phonons alone in r2SCAN, at 300 K run on Ti4Ag9C3 [No. 166], spin-orbit: if heavy finished: intrinsic (phonon-limited) resistivity ρ_e-ph at T = 300 K (r²SCAN plus SOC correction, if any) = 9.21 μΩ-cm, r2SCAN electron mean free path at 300 K, including any spin-orbit correction = 19.0 nm